Simulation summary

Formula, Space group, Method, Result
BaFe2(PO4)2, P1, r2SCAN+U, percent expansion of the a axis for 1% volume expansion 0.13; axial strain ε_b (%) at a volume strain of 1% 0.12; relative change in cell parameter c (%) for a relative volume change of 1% 0.67
InFeLa₃S₇, No. 173, r2SCAN, percent expansion of the a axis for 1% volume expansion 0.27; relative change in cell parameter c (%) for a relative volume change of 1% 0.45
tritin tetraoxide (Sn₃O₄), No. 135, r2SCAN, percent expansion of the a axis for 1% volume expansion 0.39; relative change in cell parameter c (%) for a relative volume change of 1% 0.22
Cu₂LaO₄, No. 88, r2SCAN, percent expansion of the a axis for 1% volume expansion 0.43; relative change in cell parameter c (%) for a relative volume change of 1% 0.14
MoW₃S₈, No. 187, r2SCAN+rVV10, percent expansion of the a axis for 1% volume expansion 0.10; relative change in cell parameter c (%) for a relative volume change of 1% 0.80
InSiS₃, No. 162, r2SCAN+rVV10, percent expansion of the a axis for 1% volume expansion 0.11; relative change in cell parameter c (%) for a relative volume change of 1% 0.77
Ti₇Ga₂O₆, No. 12, r2SCAN, percent expansion of the a axis for 1% volume expansion 0.30; axial strain ε_b (%) at a volume strain of 1% 0.35; relative change in cell parameter c (%) for a relative volume change of 1% 0.35
ScRhSi2, Pnma, r2SCAN, percent expansion of the a axis for 1% volume expansion 0.33; axial strain ε_b (%) at a volume strain of 1% 0.35; relative change in cell parameter c (%) for a relative volume change of 1% 0.32
tetragonal Mo2B, I4/mcm, r2SCAN, percent expansion of the a axis for 1% volume expansion 0.33; relative change in cell parameter c (%) for a relative volume change of 1% 0.34